Calculations on intermetallic Rh2MnAl in P4/mmm with HISS yield a unit cell volume of 54.82 Å³ and a number of atoms in the cell of 4.

Calculations on cubic Cu3N with MS2 yield a cell volume V of 54.25 Å³ and a number of atoms in the cell of 4.

With r²SCAN, we obtain for Sr2TiGeO6 in Fm-3m a volume of the conventional unit cell of 457.6 Å³ and a number of atoms in the cell of 40.

With GGA-PBE, we obtain for intermetallic TmMn2Al10 in Cmcm a volume of the conventional unit cell of 825.2 Å³ and a number of formula units Z of 4.

With r²SCAN, we obtain for Li7Cu4Si4 (lithium copper silicide) in P-43m a volume of the conventional unit cell (15 atoms) of 191.8 Å³.

With PBEsol+D3(BJ), we obtain for NaBaSb (sodium barium antimonide) in F-43m a cell volume of 456.2 Å³ and a number of atoms in the cell of 12.

With PET-OMAD-S (machine-learned potential), we obtain for intermetallic ScAu2Al in Fm-3m a unit-cell volume (Z = 4) of 275.1 Å³.

Calculations on Hg2S3Sn4Te3 in Pm with PET-OMAD-S (machine-learned potential) yield a unit cell volume of 342.8 Å³ and a number of formula units Z of 1.

With r²SCAN+SOC, we obtain for intermetallic CaAg3Ga in I4mm a volume of the conventional unit cell (10 atoms) of 209.4 Å³ and a volume per atom of 20.94 Å³.

With GGA-PBEsol, we obtain for YMn2C2 (yttrium manganese carbide) in I4/mmm a unit cell volume of 114.4 Å³, a number of formula units Z of 2 and a volume per atom of 11.44 Å³.

Calculations on intermetallic La2Ni3 in Cmce with r²SCAN yield a volume of the unit cell of 379.0 Å³ and a number of atoms in the cell of 20.

Calculations on CsCl-type LaAg in Pm-3m with revTPSS yield a unit cell volume of 53.66 Å³ and a number of atoms in the cell of 2.

With r²SCAN, we obtain for YCu3Ru4O12 (yttrium copper ruthenium oxide) in Im-3 a volume of the conventional unit cell (Z = 2) of 409.6 Å³.

With r²SCAN, we obtain for HoBeSi in P63/mmc a volume of the unit cell of 206.3 Å³, a number of atoms in the cell of 12 and a volume per atom of 17.19 Å³.

Calculations on AcPd2Cd2 in I4/mmm with r²SCAN yield a conventional cell volume of 229.4 Å³ and a number of atoms in the cell of 10.

Calculations on MgCd3Zn2Te6 in P3m1 with r²SCAN yield a volume of the unit cell (Z = 1) of 390.5 Å³ and a volume per atom of 32.54 Å³.

Calculations on FeCoB in P6222 with r²SCAN yield a volume of the conventional unit cell of 158.9 Å³ and a number of atoms in the cell of 18.

Calculations on BaF2I2Mg in Cm with GGA-PBE yield a cell volume V of 687.8 Å³ and a number of formula units Z of 4.

Calculations on Ca7AlIr16O48 in Cm with r²SCAN yield a unit-cell volume (144 atoms) of 1806 Å³.

With HSE, we obtain for Ca3InN3 in P63/m a volume of the conventional unit cell (Z = 2) of 240.5 Å³.

Calculations on Cd2Hg2SeTe3 in Pmm2 with GGA-PBE yield a conventional cell volume (8 atoms) of 279.6 Å³ and a volume per atom of 34.94 Å³.

With HISS, we obtain for Ca2PtNiGe2 in P-4m2 a cell volume of 121.9 Å³ and a number of formula units Z of 1.

Calculations on MoS2TaTe2 in Cm with PBE+D3(BJ) yield a cell volume (Z = 4) of 514.2 Å³.

Calculations on γ-H2V in Fm-3m with GGA-PBE yield a unit cell volume of 74.65 Å³, a number of atoms in the cell of 12 and a volume per atom of 6.221 Å³.

With PET-OMat-S (machine-learned potential), we obtain for Ge2Sc2SeTe4 in Cm a volume of the conventional unit cell of 518.4 Å³ and a number of formula units Z of 2.

With r²SCAN, we obtain for Sr3CuGe2 in Pnma a conventional cell volume (24 atoms) of 696.7 Å³.

Calculations on PtZrMoSe6 (platinum zirconium molybdenum selenide) in P3m1 with rVV10 yield a cell volume V of 209.0 Å³, a number of formula units Z of 1 and a volume per atom of 23.23 Å³.

Calculations on Ni2ScRuO6 (nickel scandium ruthenium oxide) in R3 with r²SCAN+U yield a volume of the unit cell (hexagonal axes) of 315.9 Å³ and a number of atoms in the cell of 30.

Calculations on Zr6InGa2N3 (zirconium indium gallium nitride) in C2/m with r²SCAN yield a cell volume of 397.7 Å³, a number of atoms in the cell of 24 and a volume per atom of 16.57 Å³.

Calculations on Zr3C2 (zirconium carbide) in R-3m with r²SCAN+rVV10 yield a cell volume V (hexagonal axes, 15 atoms) of 234.4 Å³.

With MACE-MPA-0 (machine-learned potential), we obtain for TiAuCu2 in P4/mmm a unit cell volume (4 atoms) of 58.48 Å³.

Calculations on Ca4HfAs4 in P-1 with r²SCAN yield a conventional cell volume (72 atoms) of 1869 Å³.